First-principles data

* CaAl₂Si₂ in P3̄m1: DFT-PBE cell volume V 106.1 Å³, number of formula units Z 1
* TaNb₃C₂N₂ in P6̄m2: MS1 cell volume V 86.72 Å³, number of formula units Z 1
* ScKS₂ in R3̄m: DFT-r2SCAN cell volume V (hexagonal axes) 276.7 Å³, number of formula units Z 3
* Hf₂ZrTiO₈ in P2/m: SevenNet-0+D3(BJ) (machine-learned potential) cell volume V 146.1 Å³, number of formula units Z 1
* CeAg2Ga in Fm-3m: DFT-PBEsol cell volume V 320.6 Å³, number of formula units Z 4
* ordered InSb₀.₂₅P₀.₇₅ in P4̄3m: r²SCAN+rVV10 cell volume V 221.0 Å³, number of atoms in the cell 8
* SBr₂ (sulfur(II) bromide) in I4̄2d: rev-vdW-DF2 cell volume V 711.8 Å³, number of formula units Z 8
* Cu2AlGaO4 in R-3m: GAM cell volume V (hexagonal axes) 268.2 Å³, number of atoms in the cell 24
* PtAgGa₆ in P6̄m2: DFT-r2SCAN (remark: doubtful: it relaxed to a cell whose proportions differ from the given one's by over 8%) cell volume V 142.0 Å³, number of formula units Z 1, volume per atom 17.76 Å³
* Fe₅Co₂Ni in R3m: MEAM (force field) cell volume V (hexagonal axes) 275.9 Å³, number of atoms in the cell 24, volume per atom 11.49 Å³
* Sr₂₀Au₇GaO₃₂ in I4̄2m: r²SCANh cell volume V (120 atoms) 1787 Å³
* SnHf2SiO8 in Pmmn: DFT-PBEsol cell volume V 266.5 Å³, number of formula units Z 2
* In3AlP3As in R3m: PET-MAD-S 1.6 (machine-learned potential) cell volume V (hexagonal axes) 598.4 Å³, number of formula units Z 3
* Rb₄AlIn₂GaAs₄O₂ in P1: SevenNet-l3i5 (machine-learned potential) cell volume V 388.8 Å³, number of atoms in the cell 14
* TiNb₂Al₉ in Fmmm: DFT-PBEsol cell volume V 750.7 Å³, number of atoms in the cell 48
* Sc2GeO in R-3m: DFT-r2SCAN cell volume V (hexagonal axes, 12 atoms) 181.4 Å³, volume per atom 15.12 Å³
* Ge₃Sn in Fm3̄m: PET-OMat-S (machine-learned potential) cell volume V 346.9 Å³, number of formula units Z 4
* AgSn₂ in I4/mmm: TPSS cell volume V (Z = 2) 140.6 Å³
* GeTe (germanium(II) telluride) in P6̄m2: DFT-PBE cell volume V (2 atoms) 54.82 Å³, volume per atom 27.41 Å³
* cubic caesium silver indium chloride: optB86b-vdW cell volume V 1144 Å³, number of formula units Z 4
* Pb₄SSe₂Te in P4/mmm: DFT-PBEsol cell volume V (8 atoms) 232.6 Å³
* CaGeAs₂ in I4̄2d: DFT-r2SCAN cell volume V 410.7 Å³, number of formula units Z 4
* α-stannous sulfide: vdW-DF2 cell volume V 240.2 Å³, number of formula units Z 4
* RhAl (rhodium aluminide) in P3m1: PET-OMat-S (machine-learned potential) cell volume V (Z = 4) 115.6 Å³, volume per atom 14.45 Å³